ZrGa on top of AlGaN2(000-1) / r2SCAN meta-GGA / interface energy: 0.78 J/m²
YS on top of Si(111) / r2SCAN meta-GGA / interface energy: 0.52 J/m²
HfGe on top of Si(100) / r2SCAN meta-GGA / interface energy: 0.878 J/m²
Sb on top of AlSb(001) / r2SCAN meta-GGA / interface energy: 0.61 J/m²
Ru on 4H-SiC(000-1) / r2SCAN meta-GGA / interface energy: 1.23 J/m²
YSi on top of InAs(110) / r2SCAN meta-GGA / interface energy: -0.418 J/m²
RhSi on top of In2AsP(001) / r2SCAN meta-GGA / interface energy: 1.23 J/m²
PtCoO2 on c-BN(110) / r2SCAN meta-GGA / interface energy: 0.56 J/m²
Y5Sn3 on top of GaN(000-1) / r2SCAN meta-GGA / interface energy: 0.61 J/m²
ZrBi on top of ZnO(000-1) / r2SCAN meta-GGA / interface energy: -2.94 J/m²
PtGa2 on top of Cd2SeTe(110) / r2SCAN meta-GGA / interface energy: 0.880 J/m²
Ru on top of CdTe(110) / r2SCAN meta-GGA / interface energy: 1.84 J/m²
Sc on AlGaAs2(001) / r2SCAN meta-GGA / interface energy: -2.66 J/m²
HfRu on top of InGaP2(110) / r2SCAN meta-GGA / interface energy: 0.85 J/m²
Pt2Si on top of GaN(000-1) / r2SCAN meta-GGA / interface energy: 1.43 J/m²
ZrSi2 on top of diamond(100) / r2SCAN meta-GGA / interface energy: 3.26 J/m²
TiN on InGaP2(001) / r2SCAN meta-GGA / interface energy: 1.56 J/m²
WC on GaN(000-1) / r2SCAN meta-GGA / interface energy: 2.20 J/m²
TaMoN on top of 3C-SiC(100) / r2SCAN meta-GGA / interface energy: 0.05 J/m²
Tl on top of GaSb(100) / r2SCAN meta-GGA / interface energy: 0.47 J/m²
Pt2Ge on top of diamond(100) / r2SCAN meta-GGA / interface energy: 3.91 J/m²
NbIr on AlGaSb2(001) / r2SCAN meta-GGA / interface energy: 0.36 J/m²
Pt2Si on top of Si(100), with segregated Hf / r2SCAN meta-GGA / interface energy: 0.47 J/m²
ScRh on top of AlGaN2(000-1) / r2SCAN meta-GGA / interface energy: 1.38 J/m²